DFT results

* AuFe2NaKO3 (C2, no. 5): r2SCAN unit cell volume (Z = 4) 560.6 Å³, volume per atom 17.52 Å³
* Sn2RuSe6 (C2/m): r2SCAN+rVV10 cell volume (126 atoms) 2937 Å³
* Ag5Y (F-43m, no. 216): HISS cell volume V (Z = 4) 478.7 Å³
* scandium borate (Cmcm, no. 63): r2SCAN volume of the unit cell (Z = 4) 208.6 Å³
* RhZr (Pm-3m, no. 221): r2SCAN cell volume (Z = 1) 35.34 Å³
* BeNb4C2 (Cmcm, no. 63): r2SCAN volume of the conventional unit cell (28 atoms) 367.4 Å³
* grossite calcium dialuminate: MACE-MPA-0 (machine-learned potential) cell volume (Z = 4) 615.7 Å³
* LaTiN2 (Pnma): r2SCAN cell volume V (Z = 4) 218.4 Å³, volume per atom 13.65 Å³
* Sn4CdS2Te3 (I4mm, no. 107): PBEsol cell volume 553.3 Å³, number of atoms in the cell 20
* ReHg2O5 (P-1, no. 2): r2SCAN+rVV10 unit cell volume (Z = 4) 554.6 Å³
* PuAg2Cs3Cl8 (C2/m, no. 12): r2SCAN+U unit cell volume (28 atoms) 984.5 Å³
* Mo3GaNaO8 (P63mc, no. 186): r2SCAN+U volume of the unit cell (26 atoms) 293.8 Å³
* Tl2B2S5 (Cmcm): r2SCAN+rVV10 unit cell volume (36 atoms) 850.0 Å³, volume per atom 23.61 Å³
* Zn2CdMgSe4 (Pmm2, no. 25): PBEsol unit cell volume 197.6 Å³, number of formula units Z 1, volume per atom 24.70 Å³
* CdK2Br4 (C2/m, no. 12): PBEsol volume of the conventional unit cell 432.7 Å³, number of atoms in the cell 14
* TiZrCa2O6 (Amm2, no. 38): PBE unit cell volume 270.2 Å³, number of formula units Z 2
* Au6Y4SiGe (Fmm2, no. 42): r2SCAN volume of the conventional unit cell 1011 Å³, number of formula units Z 4, volume per atom 21.07 Å³
* MoH (P42/mmc, no. 131): PBE cell volume 38.00 Å³, number of atoms in the cell 4
* Ir3Mo (P63/mmc, no. 194): PET-OMat-S (machine-learned potential) cell volume V 116.8 Å³, number of formula units Z 2, volume per atom 14.60 Å³
* cubic barium zirconate: AM05 volume of the conventional unit cell (5 atoms) 73.64 Å³
* NiAl5 (I4/mcm): SevenNet-l3i5 (machine-learned potential) unit-cell volume (Z = 4) 375.7 Å³
* ScTiCo4 (F-43m): r2SCAN volume of the unit cell 313.2 Å³, number of atoms in the cell 24
* V4Y3PrO16 (C222, no. 21): r2SCAN unit cell volume (Z = 2) 657.1 Å³
* Sc3RhCo2Ge3 (Amm2): SevenNet-l3i5 (machine-learned potential) cell volume V 284.8 Å³, number of formula units Z 2
* Ni3CoTe8 (R-3, no. 148): PET-OMat-S (machine-learned potential) volume of the conventional unit cell (hexagonal axes, 36 atoms) 777.6 Å³
* scandium bromide (Pm-3m, no. 221): PBEsol cell volume V (Z = 1) 142.6 Å³, volume per atom 35.65 Å³
* HfInSb (P4/nmm, no. 129): vdW-DF3-opt2 volume of the conventional unit cell 144.0 Å³, number of formula units Z 2, volume per atom 24.00 Å³
* SrPt3In6 (P21/m): r2SCAN cell volume V (20 atoms) 467.8 Å³
* InNi2PdSb (P3m1, no. 156): MACE-MPA-0 (machine-learned potential) unit-cell volume 84.12 Å³, number of atoms in the cell 5
* ordered PbS0.5Te0.5 (R-3m, no. 166): r2SCAN unit cell volume (hexagonal axes) 732.3 Å³, number of atoms in the cell 24, volume per atom 30.51 Å³
* Zr2Nb5Zn (P4mm): r2SCAN volume of the conventional unit cell (Z = 1) 149.8 Å³, volume per atom 18.72 Å³
* lithium uranate (Cmmm, no. 65): PBEsol unit-cell volume (14 atoms) 176.9 Å³, volume per atom 12.63 Å³